First-principles data

formula  symmetry  functional  remark  result
SrBi3  Pm-3m, No. 221  DFT-PBEsol  doubtful  conventional cell volume (4 atoms) 124.0 Å³; volume per atom 31.01 Å³
ZrTaNb2N4  P3m1, No. 156  MACE-MPA-0 (machine-learned potential)  -  conventional cell volume (8 atoms) 88.91 Å³
BiSb5Ni6  R32, No. 155  DFT-PBEsol  -  conventional cell volume (hexagonal axes) 618.8 Å³; number of atoms in the cell 36
Zn2SSe  P3m1, No. 156  PET-OMAD-S (machine-learned potential)  -  conventional cell volume 83.06 Å³; number of formula units Z 1
Nb2V3Fe  R-3m, No. 166  DFT-PBEsol  -  conventional cell volume (hexagonal axes, Z = 3) 254.6 Å³
elemental silicon (Si)  C2/m, No. 12  SCC-DFTB (tight binding)  -  conventional cell volume (16 atoms) 339.5 Å³
Ni4GeSi3  Amm2, No. 38  MACE-MPA-0 (machine-learned potential)  -  conventional cell volume (16 atoms) 191.2 Å³
Lu2CCl2  R-3m, No. 166  optB86b-vdW  -  conventional cell volume (hexagonal axes) 301.5 Å³; number of formula units Z 3
Ba13O12  I4/m  optB86b-vdW  -  conventional cell volume 1098 Å³; number of formula units Z 2
Ta4MoW5  P4/mmm, No. 123  DFT-PBEsol  -  conventional cell volume 163.0 Å³; number of atoms in the cell 10
RbScS2  P6_3/mmc, No. 194  MACE-MPA-0 (machine-learned potential)  -  conventional cell volume (8 atoms) 197.2 Å³; volume per atom 24.65 Å³
Cr7Ga  I4/mmm  MACE-MPA-0 (machine-learned potential)  -  conventional cell volume 194.5 Å³; number of atoms in the cell 16